Simulation summary

LaPd2Sb2 (P4/nmm) by DFT-r2SCAN -> cell volume 229.7 Å³, number of formula units Z 2, volume per atom 22.97 Å³
monoclinic InScGa2Al2N6 (Cm, #8) by PET-OMat-S+D3(BJ) (machine-learned potential) -> cell volume 292.4 Å³, number of formula units Z 2
AgGaSSe (R3m) by optB88-vdW -> cell volume (hexagonal axes) 282.2 Å³, number of formula units Z 3
tetragonal BaAg2BiP (P4/nmm, #129) by r2SCAN+rVV10 -> cell volume 248.1 Å³, number of atoms in the cell 10, volume per atom 24.81 Å³
tetragonal Hf2TiN3 (I4/mmm, #139) by PET-MAD-S 1.6 (machine-learned potential) -> cell volume 132.9 Å³, number of formula units Z 2
monoclinic WNb4 (C2/m, #12) by MACE-MPA-0 (machine-learned potential) -> cell volume (10 atoms) 177.6 Å³
diamond cubic silicon (Fd-3m, #227) by AM05 -> cell volume 160.7 Å³, number of atoms in the cell 8
SrTiN2O8 (C2/c) by DFT-PBEsol -> cell volume (48 atoms) 547.8 Å³